DFT (r2SCAN) gives La<sub>4</sub>Cu<sub>4</sub>O<sub>9</sub> (space group R3m) (remark: the magnetic order is undecided) a magnetic moment of 2.00 μB/formula unit.
hybrid DFT (HSE06) predicts that BeSiN<sub>2</sub> (space group Pm) has a magnetic moment of 0.00 μB/formula unit.
r2SCAN+rVV10 gives Tl<sub>3</sub>MnPu<sub>2</sub>Se<sub>6</sub> (space group C2/m) a magnetic moment of 14.00 μB/formula unit.
r2SCAN+rVV10 predicts that rocksalt EuTe has a magnetic moment of 7.0 μB/formula unit.
HSEsol predicts that CoPdNi<sub>4</sub> (space group C2/m) (remark: another spin order may be lower) has a magnetic moment of 5.79 μB/formula unit.
DFT (PBEsol) gives FeMn (space group Pm-3m) (remark: other calculations of this phase find no net moment) a magnetic moment of 3.04 μB/formula unit.
HSE06+D3 gives LuW2SiS7 (space group P312) a magnetic moment of 0.00 μB/formula unit.
DFT (r2SCAN) gives Fe<sub>5</sub>Co<sub>4</sub> (space group I4/mmm) a magnetic moment of 21.49 μB/formula unit.
DFT (r2SCAN) gives FeGe<sub>2</sub> (space group P4<sub>2</sub>/mnm) a magnetic moment of 0.00 μB/formula unit.
r2SCAN+rVV10 gives PbBi<sub>2</sub>O<sub>4</sub>Br<sub>2</sub> (space group Ccce) a magnetic moment of 0.00 μB/formula unit.
DFT (r2SCAN) predicts that Mn2PtBe3 (space group P63/mmc) has a magnetic moment of 0.00 μB/formula unit.
r2SCAN+D4 predicts that CdI2-type GeI<sub>2</sub> has a magnetic moment of 0.00 μB/formula unit.
DFT (PBEsol) predicts that VNb<sub>2</sub>C (space group P6<sub>3</sub>/mmc) (remark: not the ground state) has a magnetic moment of 1.42 μB/formula unit.
r2SCANh predicts that Ca<sub>4</sub>ZrN<sub>4</sub> (space group C2/c) has a magnetic moment of 0.00 μB/formula unit.
DFT (r2SCAN) predicts that LiWS<sub>2</sub> (space group F-43m) has a magnetic moment of 0.00 μB/formula unit.
DFT (PBE) gives Al(OH)F<sub>2</sub> (space group I4<sub>1</sub>22) a magnetic moment of 0.00 μB/formula unit.